DFT results

- MgPd3O4 [P-43n]: r²SCAN total spin moment 0.00 μB per formula unit
- trigonal Bi₄SnTe₄ [P-3m1]: HSE total spin moment 0.00 μB per formula unit
- monoclinic lead(II) oxide [P2₁/m]: r²SCAN+rVV10 total spin moment 0.00 μB per formula unit
- BaVSe3 [Pm-3m]: LDA (remark: another spin order may be lower) total spin moment 0.50 μB per formula unit
- NaNi3O6 [P-31m]: r²SCAN (remark: the magnetic order is undecided) total spin moment 1.0 μB per formula unit
- VNiSi [F-43m]: AM05 (remark: another spin order may be lower) total spin moment 0.87 μB per formula unit
- cubic cesium hexafluorozirconate [Fm-3m]: GGA-PBEsol total spin moment 0.00 μB per formula unit
- SrScRhO4 [Pnma]: r²SCAN total spin moment 0.00 μB per formula unit
- tetragonal MnGa₂ [P4/mmm]: r²SCAN total spin moment 0.00 μB per formula unit
- monoclinic Na₂Sr₂TeS₄ [C2/m]: r²SCAN total spin moment 0.00 μB per formula unit
- FeNiGe [P63/mmc]: N12 (remark: not the ground state) total spin moment 2.12 μB per formula unit
- rhombohedral AlSbO₃ [R-3]: rev-vdW-DF2 total spin moment 0.00 μB per formula unit
- monoclinic FeInAlF₆ [C2]: r²SCAN+U total spin moment 4.00 μB per formula unit
- ScTi2Co3 [P4/mmm]: r²SCAN total spin moment 2.05 μB per formula unit
- tetragonal Rb₅RhTeO₂ [P4/mmm]: BEEF-vdW (remark: another spin order may be lower) total spin moment 2.00 μB per formula unit
- orthorhombic Sc₂Co₂MnFeGe₄ [C222]: HSE (remark: not the ground state) total spin moment 10.17 μB per formula unit